Computed values

Q: What does DFT-PBEsol give for BrIRb [C2/m, no. 12]?
A: The cell volume is 527.8 Å³ and the number of atoms in the cell is 12.

Task: estimate the vdW-DF2 result for FeMnNi$_{3}$Pd$_{3}$ [P$\bar{4}$m2, no. 115].
Answer: cell volume (8 atoms) 115.3 Å³ and volume per atom 14.41 Å³

Q: What does DFT (r2SCAN) give for BiGd$_{3}$O$_{36}$Ta$_{12}$ [Cm, no. 8]?
A: The volume of the unit cell is 1316 Å³ and the number of atoms in the cell is 104.

Task: estimate the PET-OMAD-S (machine-learned potential) result for CScSnZr [P$\bar{6}$m2, no. 187].
Answer: unit cell volume (Z = 2) 141.3 Å³ and volume per atom 17.66 Å³

Q: What does rigid-ion Morse (force field) give for Al$_{4}$O$_{7}$Sr [C2/c, no. 15]?
A: The volume of the unit cell (48 atoms) is 601.3 Å³.

Q: What does DFT (r2SCAN) give for Au$_{2}$ErTm [Fm$\bar{3}$m, no. 225]?
A: The unit cell volume (Z = 4) is 351.5 Å³.

Q: What does DFT-PBEsol give for Al$_{7}$Co$_{2}$NiRu$_{4}$ [C2/m, no. 12]?
A: The cell volume is 348.6 Å³, the number of formula units Z is 2 and the volume per atom is 12.45 Å³.

Task: estimate the r²SCAN+rVV10 result for Se$_{8}$TaTi$_{3}$ [P$\bar{3}$m1, no. 164].
Answer: volume of the conventional unit cell 265.1 Å³ and number of atoms in the cell 12

Task: estimate the DFT (LDA) result for fluorite-type SrCl2 [Fm-3m].
Answer: unit-cell volume (Z = 4) 313.7 Å³

Task: estimate the DFT (r2SCAN) result for Cs4SrSn3Se9 [R3].
Answer: unit-cell volume (hexagonal axes, 51 atoms) 1852 Å³

Q: What does r²SCAN+U+rVV10 give for O$_{6}$Sn$_{2}$V [P2$_{1}$/c, no. 14]?
A: The cell volume V is 404.6 Å³ and the number of atoms in the cell is 36.

Task: estimate the MACE-MPA-0 (machine-learned potential) result for MoTa$_{3}$W$_{2}$ [P2/m, no. 10].
Answer: volume of the conventional unit cell 102.4 Å³, number of formula units Z 1 and volume per atom 17.07 Å³

Task: estimate the CHGNet 0.3.0 (machine-learned potential) result for Ca2Pt5AuAl4 [Cmmm].
Answer: volume of the unit cell 442.4 Å³, number of formula units Z 2 and volume per atom 18.43 Å³

Q: What does PBE+rVV10L give for Ge$_{4}$HfN$_{8}$Si [R3m, no. 160]?
A: The unit cell volume (hexagonal axes) is 445.1 Å³ and the number of atoms in the cell is 42.

Task: estimate the r²SCAN+rVV10 result for rhombohedral Ir$_{3}$Te$_{8}$.
Answer: volume of the unit cell (hexagonal axes) 807.5 Å³, number of atoms in the cell 33 and volume per atom 24.47 Å³

Q: What does MACE-MPA-0 (machine-learned potential) give for GaRhSr [P4/nmm, no. 129]?
A: The unit-cell volume (Z = 2) is 148.0 Å³.

Q: What does PBE0 give for diopside (CaMgO$_{6}$Si$_{2}$)?
A: The unit cell volume (40 atoms) is 442.4 Å³.

Q: What does PBEsol+U give for Tl2TiF6 [P-3m1]?
A: The unit cell volume (9 atoms) is 143.0 Å³.

Q: What does DFT (LDA) give for AgAl$_{3}$Cu$_{2}$ [P2/m, no. 10]?
A: The unit cell volume is 82.97 Å³ and the number of atoms in the cell is 6.

Q: What does DFT (r2SCAN) give for Cl$_{3}$Sc$_{2}$ [Pbam, no. 55]?
A: The unit cell volume is 556.0 Å³ and the number of formula units Z is 4.

Task: estimate the r²SCAN+rVV10 result for SnTe$_{3}$ [P4/mmm, no. 123].
Answer: unit cell volume (Z = 1) 127.2 Å³

Q: What does PET-OMat-S (machine-learned potential) give for Cu$_{3}$Hg$_{2}$Pt [P$\bar{3}$m1, no. 164]?
A: The unit-cell volume (Z = 1) is 93.40 Å³.

Task: estimate the DFT (r2SCAN) result for Hf$_{4}$N$_{2}$PZn [P$\bar{6}$m2, no. 187].
Answer: cell volume V (8 atoms) 120.5 Å³ and volume per atom 15.06 Å³

Q: What does MACE-MPA-0 (machine-learned potential) give for Ca3SiSe [P3m1]?
A: The unit-cell volume is 145.6 Å³ and the number of atoms in the cell is 5.